{"formula": "tetragonal InNScY2", "sg": "P4/mmm, no. 123", "xc": "r2SCAN meta-GGA", "VLT (10 nm film) [%]": 24, "width of the photon-energy range with hyperbolic dispersion [eV]": 0.00, "average interband ε₂ between 800 and 2500 nm": 7.8}
{"formula": "tetragonal As4BaCu6", "sg": "I4/mmm, no. 139", "xc": "r2SCAN meta-GGA", "VLT (10 nm film) [%]": 76, "width of the photon-energy range with hyperbolic dispersion [eV]": 0.00, "average interband ε₂ between 800 and 2500 nm": 28}